When Mn3Sn (space group P63/mmc) is calculated with DFT (r2SCAN) (remark: other calculations of this phase find no net moment), the magnetic moment per formula unit is 8.28 μB. When RbCd2MnO8H4 (space group P-1) is calculated with DFT (r2SCAN), the magnetic moment per formula unit is 0.00 μB. We ran DFT (r2SCAN) on BePt2PdCa2 (space group Pbcm) and found that its magnetic moment per formula unit is 0.00 μB. When IrLaSi (space group P63/mmc) is calculated with DFT (PBE), the magnetic moment per formula unit is 0.00 μB. When B4O3N2 (space group Cm) is calculated with DFT (r2SCAN), the magnetic moment per formula unit is 0.00 μB. When Rh2HgO4 (space group Fd-3m) is calculated with DFT (r2SCAN), the magnetic moment per formula unit is 0.00 μB. When Ir5V3 (space group Amm2) is calculated with DFT (r2SCAN), the magnetic moment per formula unit is 0.00 μB. When Li5BaHg2 (space group R-3m) is calculated with DFT (r2SCAN), the magnetic moment per formula unit is 0.00 μB. When MoPd12Au3 (space group P4/mmm) is calculated with DFT (r2SCAN), the magnetic moment per formula unit is 0.43 μB. We ran DFT (r2SCAN) on ScRu3Ge (space group Pnma) and found that its magnetic moment per formula unit is 0.00 μB. We ran HSEsol on Pt2PdFe2Mn (space group P4mm) (remark: not the ground state) and found that its magnetic moment per formula unit is 12.11 μB. We ran HSEsol on AlGa2InO6 (space group Pna21) and found that its magnetic moment per formula unit is 0.00 μB.